crystal  space group  system  functional  remark  result
platinum chromium oxide (PtCr2O8)  P-3  -  r2SCAN+rVV10  -  exfoliation energy 18.9 meV/Å²; exfoliation energy without the dispersion term 5.9 meV/Å²
rock-salt CeN  -  (111) face, terminated by half a layer of Ce, with N beneath  r2SCAN meta-GGA  -  surface energy 1.65 J/m2
Sr2MgPd3Zn4 intermetallic  P-4m2  -  r2SCAN meta-GGA  -  permittivity at 633 nm (ε1) -13; permittivity at 633 nm (ε2) 11
FeO24P6Sn2V3  P1  -  r2SCAN+U  -  largest spin moment within a sphere 3.96 μB
a-Si17.7Ti8.5B4.8Ge3.1O65.9  -  -  r2SCAN meta-GGA  a learned potential made the glass  static dielectric constant 5.745
telluropalladinite (Pd9Te4)  -  -  r2SCAN meta-GGA  -  ratio of the second-greatest to the greatest of the three principal plasma energies 0.83; share of sunlight that a flat surface absorbs 40 %; transmittance of daylight through a film 10 nm thick 31 %; plasmonic quality −ε1/ε2 at 633 nm 0.34; reflectance at 633 nm 58 %; contrast of the reflectance between polarisations at 633 nm 5 points
LaMg  Cmcm  -  LAK  -  density of states within about 0.2 eV of the Fermi level 0.947 states/eV per atom; mean Fermi velocity 3.254 10⁵ m/s
Cd5MgSe2Te4  P3m1  -  r2SCAN meta-GGA  -  hole mass (harmonic mean over directions) 0.315 m_e; shear modulus (Hill average) 13.88 GPa; Young's modulus (Hill average) 37.59 GPa; elastic constant C11 62.52 GPa; elastic constant C12 35.71 GPa
niobium chromium boride (NbCrB2)  Amm2  -  r2SCAN meta-GGA  -  mean Bader charge (Nb) 1.23 e; mean Bader charge (Cr) 0.68 e; mean Bader charge (B) -0.96 e
matlockite (PbClF)  P4/nmm  -  r2SCAN meta-GGA  -  rms displacement along one axis at 0 K (Pb) 0.039 Å; rms displacement along one axis at 0 K (Cl) 0.062 Å; rms displacement along one axis at 0 K (F) 0.068 Å
V2Ni4Pt3 intermetallic  P-1  -  r2SCAN meta-GGA  -  mean Bader basin volume (V) 9.1 Å³; mean Bader basin volume (Ni) 11.0 Å³; mean Bader basin volume (Pt) 17.2 Å³
Ge5Te6  C2/m  -  r2SCAN+rVV10  -  plasma frequency 3.61 eV; rms Fermi velocity 5.00 ×10⁵ m/s; resistivity times mean free path 20.6 ×10⁻¹⁶ Ω m²; lowest plasma frequency 3.48 eV; highest plasma frequency 3.77 eV; resistivity times mean free path along best axis 18.5 ×10⁻¹⁶ Ω m²
aluminum oxide (Al2O3)  -  interstitial Au diffusion, corundum, charge state +1  HSE06 hybrid DFT  this method missed its lab check  migration barrier (in all three dimensions) 1.37 eV
CsCdRuBr6  C2  -  HSE06 hybrid DFT  -  calculated least direct gap 1.98 eV
C10H8F3NO  P-1  -  r2SCAN+rVV10 shifted to the HSE06 gap  -  onset of direct absorption at 1 per μm 4.21 eV; calculated onset above band gap 0.18 eV; onset of direct absorption at 10 per μm 4.27 eV; direct absorption at 589 nm 0.00 per μm; efficiency of an ideal solar cell 0.5 μm thick by direct absorption 0.0 %
yttrium vanadium germanide (YV2Ge2)  I4/mmm  -  r2SCAN meta-GGA  -  unscreened plasma energy of free electrons 2.90 eV; least unscreened plasma energy over polarisations 1.33 eV; lowest plasmon 17.07 eV; sunlight absorbed by an opaque piece 48 %; daylight through a 10 nm film 23 %; width of hyperbolic range 0.07 eV